DFT (r2SCAN) run on SrGaSbO [#186] finished: square root of the c-axis mean-square displacement (MSD) of Sr at 298 K = 0.103 Å, √⟨u_⊥c²⟩ of Sr at 298 K = 0.098 Å, square root of the c-axis mean-square displacement (MSD) of Ga at 298 K = 0.096 Å, √⟨u_⊥c²⟩ of Ga at 298 K = 0.100 Å, square root of the c-axis mean-square displacement (MSD) of Sb at 298 K = 0.091 Å, √⟨u_⊥c²⟩ of Sb at 298 K = 0.098 Å
r2SCAN+U run on Mg2FeSbO6 [#146] finished: square root of the c-axis mean-square displacement (MSD) of O at 298 K = 0.072 Å, √⟨u_⊥c²⟩ of O at 298 K = 0.067 Å
r2SCAN+rVV10 run on barium triflate [#15] finished: r.m.s. amplitude of vibration of barium parallel to the a axis at 298 K = 0.169 Å, u_rms(Ba) along b at 298 K = 0.107 Å, square root of the c-axis mean-square displacement (MSD) of Ba at 298 K = 0.124 Å, r.m.s. amplitude of vibration of carbon parallel to the a axis at 298 K = 0.151 Å, u_rms(C) along b at 298 K = 0.180 Å, square root of the c-axis mean-square displacement (MSD) of C at 298 K = 0.218 Å
r2SCAN+rVV10 run on TlTbS2 [#166] finished: square root of the c-axis mean-square displacement (MSD) of Tl at 298 K = 0.154 Å, √⟨u_⊥c²⟩ of Tl at 298 K = 0.144 Å, square root of the c-axis mean-square displacement (MSD) of Tb at 298 K = 0.100 Å, √⟨u_⊥c²⟩ of Tb at 298 K = 0.082 Å, square root of the c-axis mean-square displacement (MSD) of S at 298 K = 0.097 Å, √⟨u_⊥c²⟩ of S at 298 K = 0.093 Å
r2SCAN+U run on MnSc2SnO6 [#146] finished: square root of the c-axis mean-square displacement (MSD) of O at 298 K = 0.079 Å, √⟨u_⊥c²⟩ of O at 298 K = 0.073 Å
r2SCAN+U run on FeTaMoO6 [#102] finished: square root of the c-axis mean-square displacement (MSD) of O at 298 K = 0.074 Å, √⟨u_⊥c²⟩ of O at 298 K = 0.079 Å
r2SCAN+U run on SrMg14VO16 [#47] finished: r.m.s. amplitude of vibration of vanadium parallel to the a axis at 298 K = 0.057 Å, u_rms(V) along b at 298 K = 0.059 Å, square root of the c-axis mean-square displacement (MSD) of V at 298 K = 0.051 Å, r.m.s. amplitude of vibration of oxygen parallel to the a axis at 298 K = 0.071 Å, u_rms(O) along b at 298 K = 0.079 Å, square root of the c-axis mean-square displacement (MSD) of O at 298 K = 0.079 Å
DFT (r2SCAN) run on SnP2N4 [#35] finished: r.m.s. amplitude of vibration of nitrogen parallel to the a axis at 298 K = 0.073 Å, u_rms(N) along b at 298 K = 0.072 Å, square root of the c-axis mean-square displacement (MSD) of N at 298 K = 0.074 Å
DFT (r2SCAN) run on YSc2N3 [#71] finished: r.m.s. amplitude of vibration of nitrogen parallel to the a axis at 298 K = 0.068 Å, u_rms(N) along b at 298 K = 0.069 Å, square root of the c-axis mean-square displacement (MSD) of N at 298 K = 0.067 Å
r2SCAN+rVV10 run on BeCdSn2As4 [#121] finished: square root of the c-axis mean-square displacement (MSD) of As at 298 K = 0.095 Å, √⟨u_⊥c²⟩ of As at 298 K = 0.095 Å
r2SCAN+U run on NaDyNiWO6 [#4] finished: r.m.s. amplitude of vibration of nickel parallel to the a axis at 298 K = 0.066 Å, u_rms(Ni) along b at 298 K = 0.065 Å, square root of the c-axis mean-square displacement (MSD) of Ni at 298 K = 0.064 Å, r.m.s. amplitude of vibration of tungsten parallel to the a axis at 298 K = 0.057 Å, u_rms(W) along b at 298 K = 0.056 Å, square root of the c-axis mean-square displacement (MSD) of W at 298 K = 0.056 Å
r2SCAN+rVV10 run on Rb2PbPuSe4 [#10] finished: r.m.s. amplitude of vibration of plutonium parallel to the a axis at 298 K = 0.091 Å, u_rms(Pu) along b at 298 K = 0.085 Å, square root of the c-axis mean-square displacement (MSD) of Pu at 298 K = 0.098 Å, r.m.s. amplitude of vibration of selenium parallel to the a axis at 298 K = 0.111 Å, u_rms(Se) along b at 298 K = 0.108 Å, square root of the c-axis mean-square displacement (MSD) of Se at 298 K = 0.109 Å
DFT (r2SCAN) run on Ca3Al2P4 [#15] finished: r.m.s. amplitude of vibration of phosphorus parallel to the a axis at 298 K = 0.084 Å, u_rms(P) along b at 298 K = 0.079 Å, square root of the c-axis mean-square displacement (MSD) of P at 298 K = 0.097 Å
r2SCAN+rVV10 run on C2H10Li2N2O8S2 [#15] finished: r.m.s. amplitude of vibration of lithium parallel to the a axis at 298 K = 0.124 Å, u_rms(Li) along b at 298 K = 0.126 Å, square root of the c-axis mean-square displacement (MSD) of Li at 298 K = 0.125 Å, r.m.s. amplitude of vibration of carbon parallel to the a axis at 298 K = 0.125 Å, u_rms(C) along b at 298 K = 0.152 Å, square root of the c-axis mean-square displacement (MSD) of C at 298 K = 0.110 Å
DFT (r2SCAN) run on actinium oxybromide [#129] finished: square root of the c-axis mean-square displacement (MSD) of Ac at 298 K = 0.090 Å, √⟨u_⊥c²⟩ of Ac at 298 K = 0.073 Å, square root of the c-axis mean-square displacement (MSD) of O at 298 K = 0.102 Å, √⟨u_⊥c²⟩ of O at 298 K = 0.083 Å, square root of the c-axis mean-square displacement (MSD) of Br at 298 K = 0.110 Å, √⟨u_⊥c²⟩ of Br at 298 K = 0.111 Å
DFT (r2SCAN) run on BaNi2Ge [#59] finished: r.m.s. amplitude of vibration of germanium parallel to the a axis at 298 K = 0.076 Å, u_rms(Ge) along b at 298 K = 0.087 Å, square root of the c-axis mean-square displacement (MSD) of Ge at 298 K = 0.121 Å
r2SCAN+rVV10 run on Rb3BP2 [C2/c] finished: r.m.s. amplitude of vibration of phosphorus parallel to the a axis at 298 K = 0.144 Å, u_rms(P) along b at 298 K = 0.174 Å, square root of the c-axis mean-square displacement (MSD) of P at 298 K = 0.141 Å
DFT (r2SCAN) run on AgCuPO4 [#82] finished: square root of the c-axis mean-square displacement (MSD) of Ag at 298 K = 0.140 Å, √⟨u_⊥c²⟩ of Ag at 298 K = 0.098 Å, square root of the c-axis mean-square displacement (MSD) of Cu at 298 K = 0.131 Å, √⟨u_⊥c²⟩ of Cu at 298 K = 0.080 Å, square root of the c-axis mean-square displacement (MSD) of P at 298 K = 0.101 Å, √⟨u_⊥c²⟩ of P at 298 K = 0.072 Å
r2SCAN+rVV10 run on ZnGa2Te2Se2 [#1] finished: r.m.s. amplitude of vibration of tellurium parallel to the a axis at 298 K = 0.106 Å, u_rms(Te) along b at 298 K = 0.102 Å, square root of the c-axis mean-square displacement (MSD) of Te at 298 K = 0.104 Å, r.m.s. amplitude of vibration of selenium parallel to the a axis at 298 K = 0.103 Å, u_rms(Se) along b at 298 K = 0.107 Å, square root of the c-axis mean-square displacement (MSD) of Se at 298 K = 0.100 Å
DFT (r2SCAN) run on ScCoGe [#62] finished: r.m.s. amplitude of vibration of germanium parallel to the a axis at 298 K = 0.069 Å, u_rms(Ge) along b at 298 K = 0.063 Å, square root of the c-axis mean-square displacement (MSD) of Ge at 298 K = 0.074 Å
DFT (r2SCAN) run on AgZnScF6 [#163] finished: square root of the c-axis mean-square displacement (MSD) of Ag at 298 K = 0.128 Å, √⟨u_⊥c²⟩ of Ag at 298 K = 0.141 Å, square root of the c-axis mean-square displacement (MSD) of Zn at 298 K = 0.152 Å, √⟨u_⊥c²⟩ of Zn at 298 K = 0.112 Å, square root of the c-axis mean-square displacement (MSD) of Sc at 298 K = 0.147 Å, √⟨u_⊥c²⟩ of Sc at 298 K = 0.109 Å
DFT (r2SCAN) run on Ba2TaO4 [#139] finished: square root of the c-axis mean-square displacement (MSD) of Ba at 298 K = 0.078 Å, √⟨u_⊥c²⟩ of Ba at 298 K = 0.084 Å, square root of the c-axis mean-square displacement (MSD) of Ta at 298 K = 0.062 Å, √⟨u_⊥c²⟩ of Ta at 298 K = 0.054 Å, square root of the c-axis mean-square displacement (MSD) of O at 298 K = 0.084 Å, √⟨u_⊥c²⟩ of O at 298 K = 0.088 Å
DFT (r2SCAN) run on BaSnV2O8 [#147] finished: square root of the c-axis mean-square displacement (MSD) of Ba at 298 K = 0.091 Å, √⟨u_⊥c²⟩ of Ba at 298 K = 0.165 Å, square root of the c-axis mean-square displacement (MSD) of Sn at 298 K = 0.092 Å, √⟨u_⊥c²⟩ of Sn at 298 K = 0.086 Å, square root of the c-axis mean-square displacement (MSD) of V at 298 K = 0.089 Å, √⟨u_⊥c²⟩ of V at 298 K = 0.092 Å
r2SCAN+U run on CdCo2F6 [#162] finished: square root of the c-axis mean-square displacement (MSD) of Cd at 298 K = 0.084 Å, √⟨u_⊥c²⟩ of Cd at 298 K = 0.089 Å, square root of the c-axis mean-square displacement (MSD) of Co at 298 K = 0.107 Å, √⟨u_⊥c²⟩ of Co at 298 K = 0.081 Å, square root of the c-axis mean-square displacement (MSD) of F at 298 K = 0.124 Å, √⟨u_⊥c²⟩ of F at 298 K = 0.109 Å